Calculated properties

Compound & Symmetry & System & Theory & Result \\
\hline
HfOsSi & P-62m & - & DFT-LDA & density ρ 13.96 g/cm3; D(E_F) 0.38 per eV per atom \\
NC-Si-O-Si-CH3 surface dimer (ε = +0.5%) & - & - & DFT (PBE) & E_strain + E_steric 0.49 eV per dimer; ionization energy E_I 6.24 eV \\
WCrO6 & - & nanosheet & DFT (PBE) & theoretical E_g (direct) 1.266 eV \\
Bi3SbTe6 & Pm & sheet, 1 layer & PBE+D3(BJ) & cleavage energy 0.4 J/m2 \\